Computed values

indium monosulfide (space group Pnnm)
functional: r²SCAN
volume of the unit cell (8 atoms): 199.8 Å³

MgCd4S4Te (space group I-4m2)
functional: PET-OMat-S+D3(BJ) (machine-learned potential)
cell volume: 525.1 Å³
number of formula units Z: 2

Cs5CuBi2 (space group R-3m)
functional: HSE06
volume of the conventional unit cell (hexagonal axes, 24 atoms): 1146 Å³

HgC6 (space group P6/mmm)
functional: r2SCAN+rVV10
unit cell volume: 103.0 Å³
number of formula units Z: 1

ordered Sn0.5Si0.5O2 (space group P2)
functional: SevenNet-l3i5 (machine-learned potential)
volume of the unit cell: 285.6 Å³
number of atoms in the cell: 18
volume per atom: 15.87 Å³

Sr2MnMoN4 (space group Pmmn)
functional: r²SCAN
volume of the conventional unit cell (16 atoms): 254.2 Å³
volume per atom: 15.89 Å³

Ti2RuMoN2 (space group Imm2)
functional: HSE06
unit-cell volume: 136.5 Å³
number of atoms in the cell: 12

UOs (space group Pmma)
functional: r²SCAN
volume of the unit cell (4 atoms): 71.16 Å³